Simulation summary

Ag1 K2 S3 Sb1 (P213) by r2SCAN+rVV10 => volume of the unit cell 771.4 Å³, number of atoms in the cell 28
2H-tungsten telluride by rVV10 => volume of the unit cell 159.8 Å³, number of formula units Z 2, volume per atom 26.63 Å³
LuBiC3N6 (R3) by PBEsol => volume of the unit cell (hexagonal axes, 33 atoms) 537.9 Å³
SnZn3O4 (P3m1) by PBE => volume of the unit cell 111.3 Å³, number of formula units Z 1
In1 Na1 Te2 (I4/mcm) by r²SCAN => volume of the unit cell (Z = 4) 509.3 Å³
Ga3 N4 Y1 (Pmn21) by r²SCAN => volume of the unit cell (Z = 2) 191.5 Å³
Ag1 Be4 Zn1 (F-43m) by PBEsol => volume of the unit cell 240.5 Å³, number of atoms in the cell 24, volume per atom 10.02 Å³
Co3 Ir2 Si5 (C2/m) by PBEsol => volume of the unit cell 237.1 Å³, number of formula units Z 2, volume per atom 11.86 Å³
Hf1 Ta1 Zn4 (P-6m2) by r²SCAN => volume of the unit cell (Z = 2) 183.8 Å³, volume per atom 15.32 Å³
IrPtO4 (Pmmm) by PBE => volume of the unit cell (Z = 2) 133.6 Å³, volume per atom 11.13 Å³
Ag1 Sc1 Se3 Zn1 (Cm) by LDA => volume of the unit cell (12 atoms) 294.4 Å³, volume per atom 24.53 Å³
Al4 Nb2 Y1 (I4/mmm) by r²SCAN => volume of the unit cell (Z = 2) 259.4 Å³
YSc2N3 (C2/m) by PET-OMat-S (machine-learned potential) => volume of the unit cell (Z = 4) 302.4 Å³, volume per atom 12.60 Å³
Al1 In1 Ti2 (P4/mmm) by r2SCAN+SOC => volume of the unit cell 69.90 Å³, number of formula units Z 1
C11b FeAl2 by PBEsol (remark: doubtful: it relaxed to a cell whose proportions differ from the given one's by over 8%) => volume of the unit cell 74.83 Å³, number of atoms in the cell 6
Co5 Fe9 Ni2 (P4/mmm) by PET-OMat-S (machine-learned potential) => volume of the unit cell (16 atoms) 184.2 Å³, volume per atom 11.51 Å³
thortveitite (scandium pyrosilicate) by r2SCAN+U => volume of the unit cell 253.0 Å³, number of atoms in the cell 22, volume per atom 11.50 Å³
Mo3 Ru1 (Fm-3m) by RPBE => volume of the unit cell 249.0 Å³, number of atoms in the cell 16, volume per atom 15.56 Å³
Cs1 H1 Mo1 O9 P2 (P21/c) by PBEsol => volume of the unit cell 880.8 Å³, number of atoms in the cell 56, volume per atom 15.73 Å³
La2 Sc1 Tl9 (P-3m1) by MACE-MPA-0 (machine-learned potential) => volume of the unit cell (12 atoms) 338.2 Å³
Cs2 S4 U1 (I4/mmm) by PBEsol => volume of the unit cell 455.4 Å³, number of formula units Z 2
La1 Mg1 Pd4 Zn2 (R-3m) by r²SCAN => volume of the unit cell (hexagonal axes, Z = 3) 423.6 Å³
Au1 Bi1 In1 Ni2 (P3m1) by SevenNet-0 (machine-learned potential) => volume of the unit cell (5 atoms) 94.32 Å³
As2 Cu4 P6 Si1 (C2/c) by HSE06 => volume of the unit cell 894.4 Å³, number of formula units Z 4
B19 TiPd (Pmma) by PBEsol => volume of the unit cell (Z = 2) 60.38 Å³
Al1 As1 Ga5 N5 (P3m1) by r2SCAN+rVV10 => volume of the unit cell (Z = 1) 153.7 Å³, volume per atom 12.81 Å³
La12 Pd12 Sn11 Zr1 (Amm2) by r²SCAN => volume of the unit cell (Z = 4) 3486 Å³
B3 In1 N2 P2 (Pmm2) by r2SCAN+rVV10 => volume of the unit cell (8 atoms) 113.0 Å³
Cd1 Hf4 O10 Zn1 (Amm2) by r²SCAN => volume of the unit cell 440.2 Å³, number of formula units Z 2
N2 Sc1 Y1 (P4/mmm) by PET-MAD-S 1.6 (machine-learned potential) => volume of the unit cell 52.58 Å³, number of formula units Z 1
titanium(III) borate (TiBO3) (C2/c) by r2SCANh => volume of the unit cell 187.2 Å³, number of formula units Z 4, volume per atom 9.360 Å³
B2 ScCd (Pm-3m) by PBE => volume of the unit cell 44.21 Å³, number of atoms in the cell 2